Computed values

Cu₃Mn₂O₄S₄Sr₄ (space group Ibam) by DFT (r2SCAN) (remark: the magnetic order is undecided) → net magnetization 0.0 Bohr magnetons per atom